compound & symmetry & case & method & remark & result \\
\hline
ZnSrTeO$_5$ & C2/c & p-type conduction & r2SCAN + SOC & - & 900 K Seebeck coefficient when doped to 1e+18 carriers per cubic centimeter 838 uV/K; 900 K Seebeck coefficient when doped to 1e+19 carriers per cubic centimeter 639 uV/K; 900 K Seebeck coefficient when doped to 1e+20 carriers per cubic centimeter 441 uV/K; 900 K Seebeck coefficient when doped to 1e+21 carriers per cubic centimeter 242 uV/K \\
CrMn2Ir & P4/mmm & - & r2SCAN meta-GGA & - & average atomic basin volume of chromium from Bader analysis 12.1 Å³; average atomic basin volume of manganese from Bader analysis 11.4 Å³; average atomic basin volume of iridium from Bader analysis 21.1 Å³ \\
KGaSnTe3 & Cmcm & - & r2SCAN+rVV10 & - & solar absorptance α$_s$ (opaque) 66 %; light transmittance τ$_v$ of a 10 nm layer 42 %; hyperbolic bandwidth 0.00 eV; mean imaginary dielectric constant ε₂ due to interband transitions at wavelengths of 800 to 2500 nm 3.4 \\
AuPt$_2$CaO$_6$ & Cmmm & - & r2SCAN meta-GGA & - & 44 component of the elastic stiffness tensor in Voigt notation 32.6 GPa; 55 component of the elastic stiffness tensor in Voigt notation 43.4 GPa; 66 component of the elastic stiffness tensor in Voigt notation 79.0 GPa \\
Ca2IrO4 & Cmmm & (010) surface, ending in half a plane of IrO2 over O & r2SCAN meta-GGA & - & half the trace of the surface stress tensor (tensile positive) 0.9 N/m \\
MnCsS$_2$ & C2/c & - & r2SCAN+rVV10 & - & energy above the convex hull 39 meV atom⁻¹; cohesion energy 3.79 eV per atom; mass density 3.48 g/cm^3 \\
Ga$_2$RhSc$_3$ & P4/mmm & - & r2SCAN meta-GGA & - & plasma frequency 3.93 eV; root-mean-square Fermi velocity 4.91 ×10⁵ m/s; figure of merit ρ$_{0λ}$ 16.5 ×10⁻¹⁶ Ω m²; minimum plasma frequency 3.62 eV; largest principal plasma frequency 4.07 eV; ρ × λ (best axis) 15.0 ×10⁻¹⁶ Ω m² \\
NdCsO$_2$ & P6$_3$/mmc & - & HSE06 hybrid DFT & 4f levels left out & calculated smallest direct gap 4.31 eV; calculated E$_{gap}$ with SO coupling 4.20 eV \\
CaCN$_2$ & R$\bar{3}$m & (10$\bar{1}$4) slab, top layer N, then CaC, from the bulk band edges & r2SCAN meta-GGA & - & E$_{vac}$ − E$_{CBM}$ 1.73 eV \\
KErSe$_2$O$_8$ & P$\bar{3}$ & - & r2SCAN meta-GGA & - & EFG V$_{zz}$ (Se) -7.23 ×10²¹ V/m²; (V$_{xx}$ − V$_{yy}$)/V$_{zz}$ at the Se site 0.00 \\
BaGe$_2$Te$_4$ & I4/m & - & r2SCAN+rVV10 & - & Ba 5p PDOS per atom integrated over occupied states 6.0; barycentre of the filled part of the Ba 5p band referenced to the Fermi energy -14.53 eV; Ge 4s PDOS per atom integrated over occupied states 1.7; barycentre of the filled part of the Ge 4s band referenced to the Fermi energy -8.48 eV; Ge 4p PDOS per atom integrated over occupied states 2.3; Te 5s PDOS per atom integrated over occupied states 1.8 \\
Ge$_{0.59375}$Si$_{0.40625}$/Ge$_{0.875}$Si$_{0.125}$ interface (substrate: Ge(001)) & - & - & HSE06 + SOC & - & electron barrier from Ge0.59375Si0.40625 into Ge0.875Si0.125 0.261 eV; hole barrier from Ge0.59375Si0.40625 into Ge0.875Si0.125 -0.160 eV; calculated bandgap of Ge0.59375Si0.40625 0.710 eV; calculated bandgap of Ge0.875Si0.125 0.811 eV \\
BiInTe2 & R3m & In on Bi's site, in the growth that favours it most & r2SCAN+rVV10 with HSE06 band edges & further charges may be stable; The perfect crystal gains by a distortion that a defect or a carrier set off in another calculation, so it is probably unstable at 0 K, and these numbers are for the undistorted form & formation energy in the 0 charge state with the Fermi level at the valence band maximum 0.01 eV \\
GaAuS$_2$ & Cc & - & r2SCAN meta-GGA & signs depend on the cell's orientation & ionic contribution to the electro-optic coefficient r$_{13}$ 1.00 pm/V; ionic contribution to the electro-optic coefficient r$_{23}$ -0.30 pm/V; ionic contribution to the electro-optic coefficient r$_{42}$ -0.17 pm/V; ionic contribution to the electro-optic coefficient r$_{51}$ 0.07 pm/V; ionic contribution to the electro-optic coefficient r$_{21}$ -0.97 pm/V; ionic contribution to the electro-optic coefficient r$_{53}$ -0.76 pm/V \\
Mn$_2$AsTe & P$\bar{6}$m2 & - & r2SCAN meta-GGA & - & incompressibility 64 GPa \\
VK$_2$Br$_5$ & C2 & - & r2SCAN+U+rVV10 & - & EFG V$_{zz}$ (K) -0.73 ×10²¹ V/m²; (V$_{xx}$ − V$_{yy}$)/V$_{zz}$ at the K site 0.65; unsigned quadrupole coupling constant (QCC) of K 1.07 MHz; max. NQR freq. (K) 0.571 MHz; EFG V$_{zz}$ (V) -9.58 ×10²¹ V/m²; (V$_{xx}$ − V$_{yy}$)/V$_{zz}$ at the V site 0.04 \\
double perovskite YSr$_2$SbO$_6$ & - & O-site vacancy (V$_{\mathrm{O}}$), site 4e at 0.19 0.02 0.27 & DD-RSH-CAM & further charges may be stable & charge-state transition level (2+/+) referenced to the VBM 3.97 eV; charge-state transition level (2+/+) under the CBM 3.35 eV; charge-state transition level (+/0) referenced to the VBM 4.05 eV; charge-state transition level (+/0) under the CBM 3.28 eV \\
huntite-type YGa$_3$B$_4$O$_{12}$ & - & at 300 K & r2SCAN meta-GGA & - & phonon frequency at 50% of cumulative κ$_{lat}$ (grain size 100 nm) 113 cm-1; phonon frequency at 90% of cumulative κ$_{lat}$ (grain size 100 nm) 258 cm-1 \\
Sn$_3$O$_4$ & P2$_1$/c & (100) slab, top layer Sn, then O, O, Sn and O, from the bulk band edges & HSE06 hybrid DFT & - & E$_{vac}$ − E$_{CBM}$ 2.96 eV \\
Sn$_2$Cu$_2$Sr & I4/mmm & - & r2SCAN meta-GGA & - & unsigned quadrupole coupling constant (QCC) of Cu 3.51 MHz; max. NQR freq. (Cu) 1.76 MHz; EFG V$_{zz}$ (Sn) 11.4 ×10²¹ V/m²; (V$_{xx}$ − V$_{yy}$)/V$_{zz}$ at the Sn site 0.00 \\
Ir$_4$Sc$_3$P$_4$ & Immm & - & r2SCAN meta-GGA & - & Sc 3d PDOS per atom integrated over occupied states 2.0; barycentre of the filled part of the Sc 3d band referenced to the Fermi energy -2.86 eV; Ir 5d PDOS per atom integrated over occupied states 8.0; barycentre of the filled part of the Ir 5d band referenced to the Fermi energy -3.76 eV; P 3p PDOS per atom integrated over occupied states 3.6; barycentre of the filled part of the P 3p band referenced to the Fermi energy -5.44 eV \\
CuHoS$_2$ & Pnma & Cu self-interstitial (Cu$_{\mathrm{i}}$), in the growth that favours it most & r2SCAN with HSE06 band edges & further charges may be stable & formation energy in the +1 charge state with the Fermi level at the valence band maximum -0.65 eV; formation energy in the -1 charge state with the Fermi level at the valence band maximum 4.59 eV \\
TeSe & P2$_1$2$_1$2$_1$ & - & r2SCAN+rVV10 & - & mean atoms-in-molecules (AIM) charge on Te 0.35 e; mean atoms-in-molecules (AIM) charge on Se -0.35 e \\
PbCs$_4$Cl$_6$ & R$\bar{3}$c & - & r2SCAN+rVV10 & - & 11 component of the elastic stiffness tensor in Voigt notation 24.7 GPa; 12 component of the elastic stiffness tensor in Voigt notation 10.7 GPa; 13 component of the elastic stiffness tensor in Voigt notation 11.4 GPa; 33 component of the elastic stiffness tensor in Voigt notation 32.7 GPa; 44 component of the elastic stiffness tensor in Voigt notation 10.9 GPa; 14 component of the elastic stiffness tensor in Voigt notation -0.3 GPa \\
GaTlLi$_2$Te$_4$ & I$\bar{4}$ & -1% uniaxial strain along [001] & DFT (PBEsol) & - & V/N 31.3 A^3/atom \\
Zn$_{0.125}$Cd$_{0.6875}$Mg$_{0.1875}$S/ZnTe$_{0.75}$Se$_{0.25}$ interface (substrate: InP(001)) & - & - & HSE06 + SOC & - & electron barrier from Zn0.125Cd0.6875Mg0.1875S into ZnTe0.75Se0.25 0.813 eV; hole barrier from Zn0.125Cd0.6875Mg0.1875S into ZnTe0.75Se0.25 -1.415 eV; calculated bandgap of Zn$_{0.125}$Cd$_{0.6875}$Mg$_{0.1875}$S 2.465 eV; calculated bandgap of ZnTe0.75Se0.25 1.864 eV \\
Cs2LiIr(CN)6 & Fm-3m & - & HSE06 hybrid DFT & - & high-frequency dielectric constant 2.54; RI 1.59; double refraction 0.000; sub-bandgap reflectance 0.053; electronic contribution to the polarizability 25.0 Å³ per formula unit \\
Zn$_6$Au$_5$Ag & Cmmm & - & r2SCAN meta-GGA & - & worst-axis ρ$_{0λ}$ 9.99 ×10⁻¹⁶ Ω m² \\
Sn$_2$CaO$_5$ & P$\bar{1}$ & - & r2SCAN meta-GGA & - & Pugh's ductility index (B/G) 2.63; longitudinal wave speed c$_L$ 6.27 km/s; transverse sound velocity 3.15 km/s; average speed of sound 3.53 km/s; Debye temperature 446 K; κ$_{min}$ 1.3 W/(m·K) \\
a-HfSiZrON (16 at.% Hf, 13.8 at.% Si, 6.5 at.% Zr, 45.9 at.% O and 17.8 at.% N) & - & - & r2SCAN meta-GGA & a learned potential made the glass & static dielectric constant 15.583 \\
Nb2Co3Zn & P63/mmc & - & r2SCAN meta-GGA & - & interband ε$_2$ at 3 eV 18; interband ε$_2$ at 5 eV 8.2 \\
TiAg$_2$O$_3$ & P$\bar{1}$ & - & r2SCAN+U & - & mass density 6.42 g/cm^3; formation energy with respect to competing phases 12 meV atom⁻¹ \\